{"formula": "Pd2AgSb", "sg": "P4/mmm, no. 123", "xc": "r²SCAN", "unit cell volume [Å³]": 69.13, "number of formula units Z": 1}
{"formula": "Ca3PdGa3Sn2", "sg": "P-62m, no. 189", "xc": "PET-MAD-S 1.6 (machine-learned potential)", "cell volume V (Z = 1) [Å³]": 205.3, "volume per atom [Å³]": 22.81}
{"formula": "D0c Pt3Al", "xc": "PET-MAD-S 1.6 (machine-learned potential)", "volume of the conventional unit cell [Å³]": 236.9, "number of formula units Z": 4}
{"formula": "HfZrTiSe6", "sg": "R3, no. 146", "xc": "PBE+D3(BJ)", "cell volume (hexagonal axes) [Å³]": 621.7, "number of atoms in the cell": 27}
{"formula": "LuCmO3", "sg": "R-3, no. 148", "xc": "r²SCAN", "unit cell volume (hexagonal axes, 30 atoms) [Å³]": 444.9}
{"formula": "scandium(III) telluride", "sg": "Pnma, no. 62", "xc": "r2SCAN+rVV10", "volume of the conventional unit cell (Z = 4) [Å³]": 565.6, "volume per atom [Å³]": 28.28}
{"formula": "W4TeS7", "sg": "R3m", "xc": "GFN1-xTB (tight binding)", "remark": "doubtful: it relaxed to a cell whose proportions differ from the given one's by over 8%", "volume of the unit cell (hexagonal axes) [Å³]": 629.2, "number of formula units Z": 3, "volume per atom [Å³]": 17.48}
{"formula": "Zr2SnS2Se4", "sg": "Cm, no. 8", "xc": "MACE-MPA-0+D3(BJ) (machine-learned potential)", "unit cell volume [Å³]": 427.6, "number of formula units Z": 2, "volume per atom [Å³]": 23.75}
{"formula": "SnSiC2", "sg": "P3m1, no. 156", "xc": "rSCAN", "conventional cell volume [Å³]": 104.7, "number of formula units Z": 2}
{"formula": "ordered CdSe0.25Te0.75", "sg": "Pmm2, no. 25", "xc": "r²SCAN", "volume of the conventional unit cell (8 atoms) [Å³]": 268.4}
{"formula": "Ag2In", "sg": "P63/mmc, no. 194", "xc": "GGA-PBEsol", "cell volume V (6 atoms) [Å³]": 110.6}
{"formula": "Al9In3N2", "sg": "P-3m1, no. 164", "xc": "PBEsol+SOC", "volume of the unit cell [Å³]": 242.3, "number of formula units Z": 1}